Calculated properties

DFT-r2SCAN predicts that CoS [R3m, No. 160] has a conventional cell volume (hexagonal axes, Z = 9) of 237.1 Å³.
DFT-PBE predicts that ordered W₀.₁₂₅Mo₀.₈₇₅N [Cm, No. 8] has a cell volume V (32 atoms) of 324.0 Å³ and a volume per atom of 10.12 Å³.
DFT-PBE predicts that wurtzite GaN [P63mc] has a unit-cell volume (4 atoms) of 47.15 Å³.
DFT-r2SCAN gives MgGeO3 [C2/m] a volume of the conventional unit cell of 216.8 Å³ and a number of formula units Z of 4.
r2SCAN0 predicts that cubic perovskite CsCaCl3 [Pm-3m] has a unit-cell volume (5 atoms) of 158.2 Å³.
DFT (LDA) predicts that mullite-type Bi₂Fe₄O₉ has a volume of the conventional unit cell of 354.6 Å³ and a number of atoms in the cell of 30.
DFT-r2SCAN predicts that TiPt₂In [Fm-3m, No. 225] has a unit-cell volume (16 atoms) of 267.4 Å³.
vdW-DF-cx predicts that Ga₂S₂Te [Cc, No. 9] has a volume of the conventional unit cell (Z = 4) of 500.0 Å³.
PET-OMat-S (machine-learned potential) predicts that rock-salt MnO (remark: not the ground state) has a unit cell volume of 92.03 Å³ and a number of atoms in the cell of 8.
SevenNet-l3i5 (machine-learned potential) gives ScAg₃P₂O₈ [C2/m, No. 12] a unit-cell volume (Z = 2) of 370.5 Å³ and a volume per atom of 13.23 Å³.
r2SCAN+D4 predicts that ZnGa2O4 [Imma] has a unit cell volume of 284.8 Å³ and a number of formula units Z of 4.
PBEsol+D3 predicts that Ba3AlO [Pm-3m] has a unit cell volume of 155.8 Å³ and a number of formula units Z of 1.
SevenNet-0 (machine-learned potential) predicts that 3R-CuRhO₂ has a volume of the unit cell (hexagonal axes) of 146.4 Å³ and a number of formula units Z of 3.
DFT-PBE predicts that RuCu [R-3m, No. 166] has a volume of the unit cell (hexagonal axes) of 79.31 Å³, a number of atoms in the cell of 6 and a volume per atom of 13.22 Å³.
DFT-r2SCAN predicts that Fe₄Si₃Ge [Im-3m, No. 229] has a unit cell volume of 168.3 Å³ and a number of formula units Z of 2.
DFT-r2SCAN gives Na₅As₂H [Amm2, No. 38] a unit cell volume of 384.0 Å³ and a number of formula units Z of 2.
DFT-PBE predicts that Nb₅C₄S [R-3m, No. 166] has a volume of the conventional unit cell (hexagonal axes, Z = 6) of 805.8 Å³.
r2SCAN+rVV10 gives Pd₆B [C2/c, No. 15] a unit-cell volume (28 atoms) of 387.0 Å³.
PET-OMat-S (machine-learned potential) predicts that MgCN₂ [Pnma, No. 62] has a cell volume of 174.4 Å³ and a number of formula units Z of 4.
PET-OMAD-S (machine-learned potential) predicts that InCu₂Sn₄ [R-3m, No. 166] has a volume of the unit cell (hexagonal axes, Z = 3) of 470.8 Å³.
DFT-r2SCAN predicts that Sc₂AlN₃ [Cmcm, No. 63] has a unit cell volume of 251.1 Å³ and a number of atoms in the cell of 24.
DFT-PBEsol predicts that Ca₂AuO₂Br [R-3m, No. 166] has a cell volume V (hexagonal axes) of 348.5 Å³ and a number of formula units Z of 3.
DFT-HSE06 gives blossite (Cu₂V₂O₇) (remark: not the ground state) a cell volume V of 1147 Å³, a number of atoms in the cell of 88 and a volume per atom of 13.03 Å³.
DFT-r2SCAN gives In₂Al₅As₅Sb₂ [R3m, No. 160] a volume of the conventional unit cell (hexagonal axes) of 1101 Å³ and a number of formula units Z of 3.
DFT-PBEsol gives CrCdO2 [R-3m] a unit cell volume (hexagonal axes, Z = 3) of 151.5 Å³.
r2SCAN+D4 gives BiSe₂ [C2/m, No. 12] a cell volume (24 atoms) of 675.8 Å³ and a volume per atom of 28.16 Å³.
r2SCAN+rVV10 gives Na₈CaPdSc₄O₁₂ [P-1, No. 2] a unit cell volume of 321.6 Å³ and a number of formula units Z of 1.
PET-OMat-S (machine-learned potential) gives Ca2IrRhN2 [Pmmm] a volume of the conventional unit cell of 99.61 Å³ and a number of formula units Z of 1.
r2SCAN-L predicts that TaTiN [P31m, No. 157] has a cell volume V (9 atoms) of 115.1 Å³.
DFT-r2SCAN gives Cu8Pt3 [C2/m] a unit cell volume (Z = 2) of 278.6 Å³.
MS1 gives IrPd₂AgO₆ [R3, No. 146] a cell volume (hexagonal axes, 30 atoms) of 356.3 Å³ and a volume per atom of 11.88 Å³.
DFT-PBE predicts that ScRh₂Sn [Fm-3m, No. 225] has a conventional cell volume of 268.5 Å³, a number of formula units Z of 4 and a volume per atom of 16.78 Å³.